First-principles data

compound & symmetry & case & theory & remark & result \\
\hline
CoNi3Si8 & Cmmm, orthorhombic & +0.75% (010) biaxial strain & DFT-LDA & - & electronic density of states near the Fermi level (within about 0.4 eV) 0.204 states/eV per atom \\
Zr3Ta4C7 & C2/m, monoclinic & Sc(Zr) center (site 1 of 2), site fraction 1/9 & HSE12 & - & electronic density of states near the Fermi level (within about 0.4 eV) 0.181 states/eV per atom \\
Y4AlS3 & Cmmm, orthorhombic & Cd(Al) center, site fraction 1/4 & r2SCAN meta-GGA & - & electronic density of states near the Fermi level (within about 0.4 eV) 0.356 states/eV per atom \\
Sr2AuZn4Sn3 & C222 & - & HSE06 hybrid DFT & - & electronic density of states near the Fermi level (within about 0.4 eV) 0.268 states/eV per atom \\
Nb2VReS8 & Imm2, orthorhombic & - & r2SCAN+D3(BJ) & - & electronic density of states near the Fermi level (within about 0.4 eV) 0.382 states/eV per atom \\
TiNbWN3 & P3m1, trigonal & neutral Nb(W) center, 24-atom supercell & DFT (PBEsol) & - & electronic density of states near the Fermi level (within about 0.4 eV) 0.313 states/eV per atom \\
Sr4In2Zn6Sn3Ge5 & Fmm2, orthorhombic & lattice parameters set to Sr4In2Au6Sn3Ge5 values & r2SCAN meta-GGA & doubtful & electronic density of states near the Fermi level (within about 0.4 eV) 0.284 states/eV per atom \\
CaPt2In7 & I4/mmm & - & r2SCAN+SOC & - & electronic density of states near the Fermi level (within about 0.4 eV) 0.339 states/eV per atom \\
NiV2S4 & P-1 & - & DFT (PBEsol) & - & electronic density of states near the Fermi level (within about 0.4 eV) 0.683 states/eV per atom \\
La2Zn2Al3 & P2_1/m, monoclinic & - & r2SCAN+SOC & - & electronic density of states near the Fermi level (within about 0.4 eV) 0.504 states/eV per atom \\
Hf6MoW2Pd3 & Cmmm, orthorhombic & - & r2SCAN meta-GGA & - & electronic density of states near the Fermi level (within about 0.4 eV) 0.655 states/eV per atom; highest Gamma-point phonon wavenumber of the calculated cell 197.0 cm^-1; energy relative to the composition-weighted average of Hf2MoPd and Hf2WPd in their P4/mmm forms 0.458 meV per atom \\
WPt & Amm2, orthorhombic & neutral V(W) center (next to 8 Pt and 4 W), 36-atom supercell & DFT (PBEsol) & - & electronic density of states near the Fermi level (within about 0.4 eV) 0.690 states/eV per atom \\